DFT-r2SCAN run on MoN₄Zn₃ (Pmn2₁), at 600 K finished: lattice thermal conductivity within one 100 nm grain (a) = 7.3 W/(m K), lattice thermal conductivity within one 100 nm grain (b) = 6.6 W/(m K), lattice thermal conductivity within one 100 nm grain (c) = 8.4 W/(m K)
DFT-r2SCAN run on Y4MnOSe6 (P63mc), at 300 K finished: lattice thermal conductivity within one 100 nm grain (a) = 0.52 W/(m K), lattice thermal conductivity within one 100 nm grain (b) = 0.52 W/(m K), lattice thermal conductivity within one 100 nm grain (c) = 0.73 W/(m K)
DFT-r2SCAN run on Nb₃S₆Y (P6₃/mcm), at 300 K finished: lattice thermal conductivity within one 100 nm grain (a) = 8.0 W/(m K), lattice thermal conductivity within one 100 nm grain (b) = 8.0 W/(m K), lattice thermal conductivity within one 100 nm grain (c) = 3.3 W/(m K)
r²SCAN+U run on MnO₄V (Imma), at 600 K finished: lattice thermal conductivity within one 100 nm grain (a) = 7.5 W/(m K), lattice thermal conductivity within one 100 nm grain (b) = 5.6 W/(m K), lattice thermal conductivity within one 100 nm grain (c) = 1.7 W/(m K)
DFT-r2SCAN run on BaSr2Si3O9 (P-1), at 300 K finished: lattice thermal conductivity within one 100 nm grain (a) = 1.2 W/(m K), lattice thermal conductivity within one 100 nm grain (b) = 1.2 W/(m K), lattice thermal conductivity within one 100 nm grain (c) = 1.2 W/(m K)
r²SCAN+U+rVV10 run on CdCl2-type nickel iodide, at 300 K finished: lattice thermal conductivity within one 100 nm grain (a) = 5.0 W/(m K), lattice thermal conductivity within one 100 nm grain (b) = 5.0 W/(m K), lattice thermal conductivity within one 100 nm grain (c) = 0.48 W/(m K)
r²SCAN+U run on Mo₃O₁₄P₂Sr (P2₁/m), at 300 K finished: lattice thermal conductivity within one 100 nm grain (a) = 1.0 W/(m K)
DFT-r2SCAN run on As₂BaMg₂O₈ (R3̄), at 600 K finished: lattice thermal conductivity within one 100 nm grain (a) = 2.1 W/(m K), lattice thermal conductivity within one 100 nm grain (b) = 2.1 W/(m K), lattice thermal conductivity within one 100 nm grain (c) = 0.92 W/(m K)
DFT-r2SCAN run on β-sodium aluminate, at 300 K finished: lattice thermal conductivity within one 100 nm grain (a) = 4.8 W/(m K), lattice thermal conductivity within one 100 nm grain (b) = 6.6 W/(m K), lattice thermal conductivity within one 100 nm grain (c) = 5.2 W/(m K)
r²SCAN+rVV10 run on HgTe₂Zn (Pna2₁), at 300 K finished: lattice thermal conductivity within one 100 nm grain (a) = 0.52 W/(m K), lattice thermal conductivity within one 100 nm grain (b) = 0.59 W/(m K), lattice thermal conductivity within one 100 nm grain (c) = 0.60 W/(m K)
r²SCAN+rVV10 run on Cs₂CeCl₆ (cesium hexachlorocerate(IV)) (P3̄m1), at 300 K finished: lattice thermal conductivity within one 100 nm grain (a) = 0.51 W/(m K), lattice thermal conductivity within one 100 nm grain (b) = 0.51 W/(m K), lattice thermal conductivity within one 100 nm grain (c) = 0.40 W/(m K)
DFT-r2SCAN run on YbBO₃ (ytterbium borate) (R3̄c), at 600 K finished: lattice thermal conductivity within one 100 nm grain (a) = 2.3 W/(m K), lattice thermal conductivity within one 100 nm grain (b) = 2.3 W/(m K), lattice thermal conductivity within one 100 nm grain (c) = 2.4 W/(m K)
r²SCAN+rVV10 run on GaAs (gallium arsenide) (P4₂/mnm), at 600 K finished: lattice thermal conductivity within one 100 nm grain (a) = 5.0 W/(m K), lattice thermal conductivity within one 100 nm grain (b) = 5.0 W/(m K), lattice thermal conductivity within one 100 nm grain (c) = 7.6 W/(m K)
r²SCAN+U run on BiMnIrO6 (P42nm), at 300 K (remark: metallic, and in good metals electrons carry most of the heat; the lattice part leaves out scattering by electrons, so may be too high) finished: lattice thermal conductivity within one 100 nm grain (a) = 3.1 W/(m K), lattice thermal conductivity within one 100 nm grain (b) = 3.1 W/(m K), lattice thermal conductivity within one 100 nm grain (c) = 2.1 W/(m K)
DFT-r2SCAN run on BaHfN₂ (P4/nmm), at 600 K finished: lattice thermal conductivity within one 100 nm grain (a) = 3.2 W/(m K), lattice thermal conductivity within one 100 nm grain (b) = 3.2 W/(m K), lattice thermal conductivity within one 100 nm grain (c) = 1.9 W/(m K)
DFT-r2SCAN run on Er3NiGaS7 (P63), at 300 K finished: lattice thermal conductivity within one 100 nm grain (a) = 0.98 W/(m K), lattice thermal conductivity within one 100 nm grain (b) = 0.98 W/(m K), lattice thermal conductivity within one 100 nm grain (c) = 1.6 W/(m K)
DFT-r2SCAN run on CuF₂La₂N₂ (I4/mmm), at 600 K (remark: metallic, and in good metals electrons carry most of the heat; the lattice part leaves out scattering by electrons, so may be too high) finished: lattice thermal conductivity within one 100 nm grain (a) = 2.7 W/(m K), lattice thermal conductivity within one 100 nm grain (b) = 2.7 W/(m K), lattice thermal conductivity within one 100 nm grain (c) = 1.5 W/(m K)
r²SCAN+U run on VO₂ (vanadium dioxide) (Pnma), at 600 K finished: lattice thermal conductivity within one 100 nm grain (a) = 3.5 W/(m K), lattice thermal conductivity within one 100 nm grain (b) = 4.2 W/(m K), lattice thermal conductivity within one 100 nm grain (c) = 3.4 W/(m K)
DFT-r2SCAN run on Ca₆CoN₅ (P6₃/mcm), at 300 K finished: lattice thermal conductivity within one 100 nm grain (a) = 3.8 W/(m K), lattice thermal conductivity within one 100 nm grain (b) = 3.8 W/(m K), lattice thermal conductivity within one 100 nm grain (c) = 3.9 W/(m K)
r²SCAN+rVV10 run on TeSe5 (C2), at 600 K finished: lattice thermal conductivity within one 100 nm grain (a) = 0.38 W/(m K), lattice thermal conductivity within one 100 nm grain (b) = 0.45 W/(m K), lattice thermal conductivity within one 100 nm grain (c) = 1.3 W/(m K)
DFT-r2SCAN run on Al₂C₃N₆ (R3̄c), at 300 K finished: lattice thermal conductivity within one 100 nm grain (a) = 9.5 W/(m K), lattice thermal conductivity within one 100 nm grain (b) = 9.5 W/(m K), lattice thermal conductivity within one 100 nm grain (c) = 13 W/(m K)
DFT-r2SCAN run on InPd₂SbZr₂ (I4̄2d), at 600 K finished: lattice thermal conductivity within one 100 nm grain (a) = 3.9 W/(m K), lattice thermal conductivity within one 100 nm grain (b) = 3.9 W/(m K), lattice thermal conductivity within one 100 nm grain (c) = 3.7 W/(m K)
DFT-r2SCAN run on ZnIn₂O₄ (zinc indate) (Pnma), at 600 K finished: lattice thermal conductivity within one 100 nm grain (a) = 2.3 W/(m K), lattice thermal conductivity within one 100 nm grain (b) = 3.8 W/(m K), lattice thermal conductivity within one 100 nm grain (c) = 1.7 W/(m K)
DFT-r2SCAN run on Al2O3 (Pbcn), at 300 K finished: lattice thermal conductivity within one 100 nm grain (a) = 13 W/(m K), lattice thermal conductivity within one 100 nm grain (b) = 16 W/(m K), lattice thermal conductivity within one 100 nm grain (c) = 14 W/(m K)
DFT-r2SCAN run on wurtsalt N₂ZnZr, at 600 K finished: lattice thermal conductivity within one 100 nm grain (a) = 3.6 W/(m K), lattice thermal conductivity within one 100 nm grain (b) = 3.6 W/(m K), lattice thermal conductivity within one 100 nm grain (c) = 2.4 W/(m K)
DFT-r2SCAN run on CdP₄Si₂Zn (I4̄), at 600 K finished: lattice thermal conductivity within one 100 nm grain (a) = 3.0 W/(m K), lattice thermal conductivity within one 100 nm grain (b) = 3.0 W/(m K), lattice thermal conductivity within one 100 nm grain (c) = 2.7 W/(m K)